[WC] NbMnNi2 intermetallic in I4/mmm: near-Fermi-level density of states (DOS, window half-width ≈ 0.4 eV) = 0.820 states/eV per atom, spin polarization near EF = -28.93 %, maximum atom-resolved spin moment = 2.347 Bohr magnetons
[DFT-PBEsol] RuNiCuGa intermetallic in F-43m (remark: without LO-TO splitting): highest-frequency Γ mode without LO–TO splitting = 246 1/cm
[DFT-r2SCAN] Y2Pd4Zn3 intermetallic in Cmce: unscreened Drude plasma energy = 2.76 eV, minimum principal-axis bare plasma energy ħω_p,min = 2.19 eV, energy of the lowest-lying plasmon = 11.72 eV, plasmonic quality factor −ε1/ε2 at 633 nm = 0.34, total solar absorptance of an opaque surface = 38 %, fraction of daylight transmitted by a 10-nm-thick film = 29 %
[DFT-HSE06] zinc-blende GaAs, nearest-neighbor Cu_Ga–Si_Ga pair (remark: shallow levels aren't counted): highest stable q = 0 e, minimum stable defect charge q = -1 e
[DFT-r2SCAN] Y4PSe2S in P2/m: shear modulus μ = 53.4 GPa, modulus of elasticity in tension = 133 GPa, Poisson ratio (ν) = 0.24, crystal density = 5.20 g/cm^3, bulk modulus B = 86.1 GPa, A^U = 0.95
[r2SCAN+rVV10] BaLaCuTe3 (barium lanthanum copper telluride) in P2_1/m: m*h,b = 0.40 mₑ, hole effective mass at 6° from [101] = 5.2 mₑ, hole effective mass at 4° from [10−1] = 23 mₑ
[rSCAN] Rb2NaP (rubidium sodium phosphide) in P6_3/mmc: formation energy = -0.33 eV atom⁻¹
[DD-RSH-CAM] Si2ON2 in Cmc21, La on Si's site: zero-phonon energy for electron capture at a centre of charge 0 = 4.96 eV, mean energy of the phonons coupled to electron capture by a center of charge 0 = 85 meV, emission linewidth at room temperature for electron capture by the 0 charge state = 0.89 eV